| compound | symmetry | method | remark | result |
|---|---|---|---|---|
| Zr3HfO8 | P-4m2, tetragonal | PBEsol | - | conventional cell volume 132.5 Å³; number of formula units Z 1 |
| Ni6La12Sb | Im-3, cubic | r2SCAN | - | conventional cell volume (38 atoms) 1075 Å³; volume per atom 28.29 Å³ |
| SnCuS3 | R-3, rhombohedral | HSE06+D3(BJ) | - | conventional cell volume (hexagonal axes) 593.1 Å³; number of formula units Z 6 |
| PbHg | P4/mmm, tetragonal | r2SCAN | - | conventional cell volume 54.86 Å³; number of formula units Z 1 |
| AlIn3Sb4 | Amm2, orthorhombic | MS-PBEl | - | conventional cell volume 544.0 Å³; number of formula units Z 2; volume per atom 34.00 Å³ |
| CaCl2 | Fm-3m, cubic | PBEsol | - | conventional cell volume 291.5 Å³; number of formula units Z 4 |
| InHf4GeN2 | P-6m2, hexagonal | LDA | - | conventional cell volume 122.2 Å³; number of formula units Z 1 |
| Ta5V2 | I4/mmm, tetragonal | r2SCAN | - | conventional cell volume (Z = 2) 235.5 Å³; volume per atom 16.82 Å³ |
| Hf2ScRbO6 | P4/mmm, tetragonal | MACE-MPA-0 (machine-learned potential) | - | conventional cell volume 152.0 Å³; number of formula units Z 1; volume per atom 15.20 Å³ |
| Cs3Ba2USe6 | C2/m | r2SCAN+rVV10 | - | conventional cell volume 894.5 Å³; number of atoms in the cell 24; volume per atom 37.27 Å³ |
| FeIrPd2 | Fm-3m | BLYP | - | conventional cell volume (16 atoms) 250.4 Å³ |
| In2GaAlO6 | R3 | PBE | - | conventional cell volume (hexagonal axes) 329.9 Å³; number of formula units Z 3 |
| SnCuSc2 | P4/mmm, tetragonal | SevenNet-0 (machine-learned potential) | doubtful: it relaxed to a cell whose proportions differ from the given one's by over 8% | conventional cell volume 80.92 Å³; number of formula units Z 1; volume per atom 20.23 Å³ |
| PdMnLi3O6 | C2, monoclinic | r2SCAN | - | conventional cell volume 207.9 Å³; number of atoms in the cell 22; volume per atom 9.450 Å³ |
| cubic Ba2BiTaO6 | Fm-3m | TPSS | - | conventional cell volume (Z = 4) 644.9 Å³ |
| MnCoAs | P-62m | r2SCAN+rVV10 | - | conventional cell volume (9 atoms) 116.8 Å³ |
| Ge2SiC | R-3m | rev-vdW-DF2 | - | conventional cell volume (hexagonal axes, Z = 6) 437.0 Å³ |
| trigonal Se | - | SevenNet-l3i5 (machine-learned potential) | doubtful: it relaxed to a cell whose proportions differ from the given one's by over 8% | conventional cell volume 104.3 Å³; number of atoms in the cell 3 |
| CuLiZr4 | Cmmm, orthorhombic | PET-OMat-S (machine-learned potential) | - | conventional cell volume 239.2 Å³; number of formula units Z 2 |
| Rh2CuSe4 | Fd-3m, cubic | CHGNet 0.3.0 (machine-learned potential) | - | conventional cell volume 1125 Å³; number of atoms in the cell 56; volume per atom 20.09 Å³ |
| Zn3Cr | I4/mmm, tetragonal | r2SCAN | - | conventional cell volume (16 atoms) 228.0 Å³; volume per atom 14.25 Å³ |
| Fe6SiGe2 | P-62m, hexagonal | HSE12 | doubtful: it relaxed to a cell whose proportions differ from the given one's by over 8% | conventional cell volume 121.0 Å³; number of atoms in the cell 9; volume per atom 13.44 Å³ |
| GaScP2O8 | P-4, tetragonal | revPBE | - | conventional cell volume (Z = 1) 218.8 Å³ |
| Fe2Ba3O8 | C2/m, monoclinic | r2SCAN | - | conventional cell volume 403.5 Å³; number of atoms in the cell 26; volume per atom 15.52 Å³ |
| Nb4TaC5 | Amm2 | PET-MAD-S 1.6 (machine-learned potential) | - | conventional cell volume 233.0 Å³; number of formula units Z 2 |
| YAlN2 | P4/mmm | PBEsol | - | conventional cell volume (4 atoms) 47.64 Å³ |
| WTi4 | I4/m, tetragonal | EAM (force field) | - | conventional cell volume (10 atoms) 173.1 Å³; volume per atom 17.31 Å³ |
| CoZr2Ge | P2_1/m, monoclinic | HSE06 | - | conventional cell volume 141.0 Å³; number of formula units Z 2 |
| In4NiCa | Cmcm, orthorhombic | r2SCAN | - | conventional cell volume 537.1 Å³; number of atoms in the cell 24; volume per atom 22.38 Å³ |
| Sr2HfO4 | Pbam | HSE06 | - | conventional cell volume (Z = 2) 207.7 Å³; volume per atom 14.83 Å³ |
| Dy2Co3Ge5 | C2/c | r2SCAN | - | conventional cell volume (Z = 4) 639.6 Å³; volume per atom 15.99 Å³ |
| C38H28N2O8 | P-1 | r2SCAN+rVV10 | - | conventional cell volume 741.0 Å³; number of atoms in the cell 76; volume per atom 9.750 Å³ |